Computed values

Q: What does HSE06+SOC give for electrons in Ba5ZrN4F2 (Amm2, No. 38)?
A: The maximum PF/τ at 300 K is 3.2 ×10¹⁰ W/(m K² s), the maximum PF/τ at 600 K is 8.7 ×10¹⁰ W/(m K² s) and the maximum PF/τ at 900 K is 15 ×10¹⁰ W/(m K² s).

Q: What does r2SCAN+SOC give for holes in wolframite-type gallium orthotantalate?
A: The maximum PF/τ at 300 K is 32 ×10¹⁰ W/(m K² s), the maximum PF/τ at 600 K is 45 ×10¹⁰ W/(m K² s) and the maximum PF/τ at 900 K is 46 ×10¹⁰ W/(m K² s).

Q: What does r2SCAN+SOC give for holes in Cu2CdIn2Se5 (Cm, No. 8) (remark: The undoped crystal's own electrons and holes change the coefficient by 10 μV/K or more up to 10¹⁹ per cm³ at 300 K, up to 10²⁰ at 600 K and up to 10²⁰ at 900 K, and the second set's often at heavier doping and lower temperature too. Those values, of which some even have their sign reversed, hang on the gap, and on giving electrons and holes the same relaxation time. r2SCAN can close a real gap. HSE06 gives these bands a gap of 0.58 eV)?
A: The maximum PF/τ at 300 K is 5.4 ×10¹⁰ W/(m K² s), the maximum PF/τ at 600 K is 13 ×10¹⁰ W/(m K² s) and the maximum PF/τ at 900 K is 25 ×10¹⁰ W/(m K² s).

Task: estimate the HSE06+SOC result for electrons in Pd2In2O7 (Fd-3m).
Answer: maximum PF/τ at 300 K 17 ×10¹⁰ W/(m K² s), maximum PF/τ at 600 K 27 ×10¹⁰ W/(m K² s) and maximum PF/τ at 900 K 31 ×10¹⁰ W/(m K² s)

Q: What does r2SCAN+SOC give for holes in half-Heusler YPdSb (F-43m, No. 216) (remark: The undoped crystal's own electrons and holes change the coefficient by 10 μV/K or more up to 10¹⁸ per cm³ at 300 K, up to 10¹⁹ at 600 K and up to 10²⁰ at 900 K, and the second set's often at heavier doping and lower temperature too. Those values hang on the gap, and on giving electrons and holes the same relaxation time. HSE06 gives these bands a gap of 0.34 eV)?
A: The maximum PF/τ at 300 K is 4.3 ×10¹⁰ W/(m K² s), the maximum PF/τ at 600 K is 15 ×10¹⁰ W/(m K² s) and the maximum PF/τ at 900 K is 30 ×10¹⁰ W/(m K² s).

Task: estimate the r2SCAN+SOC result for electrons in AgAsS (Pnma, No. 62) (remark: The undoped crystal's own electrons and holes change the coefficient by 10 μV/K or more up to 10¹⁹ per cm³ at 300 K, up to 10¹⁹ at 600 K and up to 10²⁰ at 900 K, and the second set's often at heavier doping and lower temperature too. Those values hang on the gap, and on giving electrons and holes the same relaxation time. r2SCAN usually makes a gap too narrow. HSE06 gives these bands a gap of 0.60 eV).
Answer: max. power factor/τ (Seebeck magnitude ≥ 100 μV/K, T = 300 K) 11 ×10¹⁰ W/(m K² s)

Task: estimate the HSE06+SOC result for holes in C6H12MgO14P2 (P-1, No. 2) (remark: The holes are so heavy that they may hop rather than move in bands, which the calculation assumes).
Answer: maximum PF/τ at 300 K 4.6 ×10¹⁰ W/(m K² s), maximum PF/τ at 600 K 5.9 ×10¹⁰ W/(m K² s) and maximum PF/τ at 900 K 5.3 ×10¹⁰ W/(m K² s)

Q: What does r2SCAN+SOC give for holes in ZnGaPS (R3m)?
A: The maximum PF/τ at 300 K is 9.4 ×10¹⁰ W/(m K² s), the maximum PF/τ at 600 K is 31 ×10¹⁰ W/(m K² s) and the maximum PF/τ at 900 K is 60 ×10¹⁰ W/(m K² s).

Task: estimate the r2SCAN+SOC result for holes in KMg(NH)(NH2) (Pnma).
Answer: maximum PF/τ at 300 K 18 ×10¹⁰ W/(m K² s), maximum PF/τ at 600 K 23 ×10¹⁰ W/(m K² s) and maximum PF/τ at 900 K 25 ×10¹⁰ W/(m K² s)

Task: estimate the r2SCAN+SOC result for electrons in Ba2BiTaO6 (C2/m, No. 12).
Answer: max. power factor/τ (Seebeck magnitude ≥ 100 μV/K, T = 300 K) 8.5 ×10¹⁰ W/(m K² s)

Q: What does HSE06+SOC give for holes in Ag2BiScSe4 (P2/m, No. 10)?
A: The max. power factor/τ (Seebeck magnitude ≥ 100 μV/K, T = 300 K) is 3.6 ×10¹⁰ W/(m K² s).

Task: estimate the HSE06+SOC result for holes in pyrite-type SnO2 (Pa-3).
Answer: maximum PF/τ at 300 K 51 ×10¹⁰ W/(m K² s), maximum PF/τ at 600 K 66 ×10¹⁰ W/(m K² s) and maximum PF/τ at 900 K 68 ×10¹⁰ W/(m K² s)